Computed values

With r2SCAN+rVV10, we obtain for Ca$_2$Cu in #62 an electrons per atom (filled shells, Cu 3d) of 9.9 and a band centre from the Fermi level (filled shells, Cu 3d) of -3.12 eV. Calculations on PrC6N9 in Cmcm with DFT (r2SCAN) yield a mean Bader basin volume (Pr) of 17.2 Å³, a mean Bader basin volume (C) of 7.2 Å³ and a mean Bader basin volume (N) of 18.5 Å³. With r2SCAN+D3(BJ), we obtain for PtSnTe3S in P3m1 a density of states within about 0.2 eV of the Fermi level of 0.340 states/eV per atom, a shear modulus (Hill average) of 15.12 GPa, a Young's modulus (Hill average) of 40.33 GPa, an elastic constant C11 of 113.2 GPa, an elastic constant C12 of 53.64 GPa and an elastic constant C13 of 27.83 GPa. With r2SCAN+rVV10, we obtain for Br$_2$La$_4$PtRh in #10 a formation energy of -1.39 eV per atom. With hybrid DFT (HSE06), we obtain for HgIn2Se2 in R-3m a theoretical least direct gap of 1.04 eV and a theoretical band gap with spin-orbit coupling of 1.00 eV. Calculations on CuScSrTe$_3$ in #11 with r2SCAN+rVV10 yield a quadrupole coupling size (Cu) of 6.77 MHz, a highest NQR line (Cu) of 3.44 MHz, a field gradient Vzz (Sc) of -0.93 ×10²¹ V/m², a field gradient's asymmetry (Sc) of 0.13, a quadrupole coupling size (Sc) of 4.97 MHz and a highest NQR line (Sc) of 1.06 MHz. With r2SCAN + SOC, we obtain for p-type transport in As$_3$Rb$_2$ in #69 (remark: The undoped crystal's own electrons and holes change the coefficient by 10 μV/K or more up to 10¹⁸ per cm³ at 600 K and up to 10¹⁹ at 900 K, and the second set's often at heavier doping and lower temperature too. Those values hang on the gap, and on giving electrons and holes the same relaxation time. r2SCAN usually makes a gap too narrow. HSE06 gives these bands a gap of 0.93 eV) a Seebeck coefficient at 300 K (doping 1e+18 per cm³) of 442 μV/K, a Seebeck coefficient at 300 K (doping 1e+19 per cm³) of 250 μV/K, a Seebeck coefficient at 300 K (doping 1e+20 per cm³) of 94 μV/K and a Seebeck coefficient at 300 K (doping 1e+21 per cm³) of 26 μV/K. With DFT (r2SCAN), we obtain for Cu$_{14}$MoV in #44 (using the VMoNi$_{14}$ cell parameters) a density of states within about 0.4 eV of the Fermi level of 0.481 states/eV per atom, a spin polarisation near the Fermi level of 6.79 % and a largest spin moment on one atom of 1.705 μB. With DFT-PBEsol, we obtain for CsRbTeF6 in P3 (+1% biaxial strain in the (0001) plane) a lowest optical phonon at the zone centre (negative if imaginary) of 36.53 cm⁻¹, a mean electronic relative permittivity of 2.462, a long-wavelength refractive index (mean over directions) of 1.569 and a birefringence (extraordinary less ordinary index) of -0.053. Calculations on Nb2Co2AlBi in I-42d (at 600 K) with DFT (r2SCAN) yield a lattice thermal conductivity (a) of 6.2 W/(m K), a lattice thermal conductivity (b) of 6.2 W/(m K) and a lattice thermal conductivity (c) of 4.7 W/(m K). With r2SCAN+rVV10 with HSE06 band edges, we obtain for RuB$_2$(001)/La$_2$SiO$_5$(10$\bar{1}$) (remark: this method failed a lab check: a barrier's change between two metals on one substrate) an electron barrier of 2.32 eV and a hole barrier of 3.92 eV. Calculations on R-3m BaNiF6(11-20) on Imm2 SrSi6N8(100) with r2SCAN+rVV10 yield a work of separation of 2.38 J/m², a shortest distance across of 1.61 Å and an interface dipole of 1.08 eV. With r2SCAN+U, we obtain for O$_6$Ru$_3$Ti in #14 a volume of 10.8 Å³ per atom. With hybrid DFT (HSE06), we obtain for Li5TiP3 in C2/c a theoretical least direct gap of 1.50 eV and a theoretical band gap with spin-orbit coupling of 1.26 eV. With DFT (r2SCAN), we obtain for Au$_4$CaGa$_4$ in #137 a resistivity times mean free path along worst axis of 25.6 ×10⁻¹⁶ Ω m². With r2SCAN+SOC, we obtain for NbAuIn2 in P4/mmm (on the lattice of NbCuIn2) a theoretical band gap of 0.00 eV.